- monoclinic RhRb2Cs2O4 (C2/m, No. 12): r2SCAN average net Bader charge per Cs atom 0.81 e, average net Bader charge per Rb atom 0.83 e, average net Bader charge per Rh atom 1.26 e, average net Bader charge per O atom -1.13 e
- tetragonal Ga3Ni4Ti (P4/mmm, No. 123): r2SCAN Ni–Ga nearest-neighbor distance 2.50 Å, Ti–Ni nearest-neighbor distance 2.52 Å
- FeCo2Si6 (P-3m1): r2SCAN formation energy -0.29 eV atom⁻¹
- rhombohedral ScAcF6 (R-3, No. 148), F_i, at the chemical potential limit most favorable to the defect: r2SCAN with HSE06 band edges charge-state +1 formation energy (EF at the VB maximum) 0.18 eV, charge-state 0 formation energy (EF at the VB maximum) 1.37 eV, charge-state -1 formation energy (EF at the VB maximum) 3.71 eV